Simulation summary

According to r²SCAN, orthorhombic HfNiSi (hafnium nickel silicide) (Pnma, orthorhombic) has a thermal pressure coefficient along the a axis at 300 K of 4.1 MPa/K, a thermal pressure coefficient along the b axis at 300 K of 5.0 MPa/K and a thermal pressure coefficient along the c axis at 300 K of 4.2 MPa/K.
At the r²SCAN level, tetragonal ZnSb2O4 (P42/mbc, tetragonal) shows a thermal pressure coefficient along the a axis at 300 K of 1.6 MPa/K, a thermal pressure coefficient along the b axis at 300 K of 1.6 MPa/K and a thermal pressure coefficient along the c axis at 300 K of 1.1 MPa/K.
According to r²SCAN, orthorhombic Pd2B (palladium boride) (Pnnm, orthorhombic) has a thermal pressure coefficient along the a axis at 300 K of 5.4 MPa/K, a thermal pressure coefficient along the b axis at 300 K of 5.3 MPa/K and a thermal pressure coefficient along the c axis at 300 K of 4.5 MPa/K.
At the r²SCAN level, ZrGeSb (P4/nmm) shows a thermal pressure coefficient along the a axis at 300 K of 3.5 MPa/K, a thermal pressure coefficient along the b axis at 300 K of 3.5 MPa/K and a thermal pressure coefficient along the c axis at 300 K of 2.8 MPa/K.